Computed values

Within r2SCAN, the barium copper selenide BaCu2Se2 (P-3m1, trigonal) is found to have an energy above hull of 88 meV/atom, a cohesive energy of 3.94 eV/atom and a density of 6.18 g/cm³. Within rev-vdW-DF2, the magnesium tin fluoride MgSn2F6 (Pmn2_1, orthorhombic) is found to have a volume of 16 Å³ per atom. Within HSE06 + spin-orbit coupling, electrons in InGeO3 (P-31m) is found to have a Seebeck coefficient at 300 K (doping 1e+18 per cm³) of -323 μV/K, a Seebeck coefficient at 300 K (doping 1e+19 per cm³) of -144 μV/K and a Seebeck coefficient at 300 K (doping 1e+20 per cm³) of -38 μV/K. NiMoO4·H2O (C2/c) was studied in r2SCAN+U shifted to the HSE06 gap, where its refractive index at long wavelengths equals 1.92, its electronic permittivity equals 3.70, its refractive index at 589 nm equals 1.97, its birefringence at long wavelengths equals 0.108, its birefringence at 589 nm equals 0.117 and its Abbe number equals 27.